Ni₃RuSi₂ (space group P4mm) / HSE06 / conventional cell volume (Z = 1) 68.88 Å³ / volume per atom 11.48 Å³
Au₅F₈La (space group I-4m2) / r²SCANh+SOC / unit cell volume 516.7 Å³ / number of atoms in the cell 28 / volume per atom 18.45 Å³
high-temperature clinoenstatite (MgSiO3) (space group C2/c) / PW91 / unit cell volume 443.3 Å³ / number of formula units Z 8
MoCo8 (space group I4/mmm) / PBEsol / unit cell volume (Z = 2) 193.3 Å³ / volume per atom 10.74 Å³
Au₄S₃Sr (space group Ibam) / r2SCAN / cell volume 1503 Å³ / number of formula units Z 8
Al₃AsNP (space group P3m1) / PET-OMat-S (machine-learned potential) / unit cell volume 107.5 Å³ / number of atoms in the cell 6
AuGeP (space group R3m) / HSE06 / volume of the conventional unit cell (hexagonal axes, Z = 3) 197.3 Å³
CsTlMo2F6 (space group C2) / r²SCAN+U / unit cell volume (20 atoms) 384.8 Å³
S₄SbSc₃Te₂ (space group Cm) / PBEsol / conventional cell volume (20 atoms) 623.4 Å³
Ca2TaIr4Si3 (space group P-4m2) / PBEsol / cell volume (Z = 1) 172.5 Å³
CsMgTe₂Tl (space group C2/m) / PET-OMAD-S (machine-learned potential) / conventional cell volume 774.7 Å³ / number of formula units Z 4
ZrTiAs2Te2 (space group Imm2) / r2SCAN / unit cell volume 260.6 Å³ / number of formula units Z 2
Al₃Hf₂Ru (space group P6₃/mmc) / r2SCAN / unit cell volume 199.5 Å³ / number of formula units Z 2
Al₃Au₂Hf₃Ir (space group P-62m) / PBEsol / cell volume V 157.7 Å³ / number of atoms in the cell 9 / volume per atom 17.52 Å³
avogadrite (potassium borofluoride) / r2SCAN / unit cell volume 322.1 Å³ / number of formula units Z 4
C₃GeSn₄ (space group I-42m) / PET-MAD-S 1.6 (machine-learned potential) / unit cell volume 299.5 Å³ / number of formula units Z 2 / volume per atom 18.72 Å³
strontium nitride hydride (Sr₂NH) (space group R-3m) / PBE / cell volume V (hexagonal axes, 12 atoms) 240.5 Å³
2H-SiC (space group P63mc) / rVV10 / unit cell volume 42.84 Å³ / number of formula units Z 2 / volume per atom 10.71 Å³
H₆Na₂O₆Pb (space group R-3) / r²SCAN+rVV10 / cell volume V (hexagonal axes, Z = 3) 430.7 Å³
VW (space group Pm-3m) / PET-OMat-S (machine-learned potential) / conventional cell volume 29.32 Å³ / number of formula units Z 1 / volume per atom 14.66 Å³
CrO₃Sn (space group R3) / PBE (remark: not the ground state) / unit-cell volume (hexagonal axes, Z = 6) 345.5 Å³ / volume per atom 11.52 Å³
LiNbO3 (space group Amm2) / r2SCAN / conventional cell volume (10 atoms) 123.9 Å³ / volume per atom 12.39 Å³
Bi₂Cs₃LaO₆ (space group P-3m1) / r²SCAN+rVV10 / unit cell volume 281.8 Å³ / number of formula units Z 1 / volume per atom 23.48 Å³
Ca3Y3Si4 (space group Amm2) / r2SCAN / volume of the conventional unit cell (Z = 2) 493.0 Å³
HfMo₂N₄V (space group Cm) / r2SCAN / unit-cell volume (32 atoms) 325.5 Å³ / volume per atom 10.17 Å³
W2MoCrN4 (space group Cm) / SevenNet-l3i5 (machine-learned potential) / unit cell volume (16 atoms) 157.4 Å³ / volume per atom 9.838 Å³
Ba₂LaO₆Sb (space group C2/m) / PBE / volume of the unit cell 330.2 Å³ / number of formula units Z 2
Br₄Ga₂HgPb (space group C2/m) / PBEsol / unit-cell volume (16 atoms) 464.4 Å³
AgGaTe2 (space group I-42d) / HSE06 / unit cell volume 493.6 Å³ / number of formula units Z 4
MnTe₂Zr₆ (space group P-62m) / PET-OMat-S (machine-learned potential) / unit cell volume (9 atoms) 192.2 Å³
copper monoxide (CuO) (space group Cmc2₁) / PBEsol / cell volume V 88.48 Å³ / number of formula units Z 4
AgCaGe₂ (space group P2₁/m) / PET-OMat-S (machine-learned potential) / conventional cell volume 175.3 Å³ / number of atoms in the cell 8 / volume per atom 21.91 Å³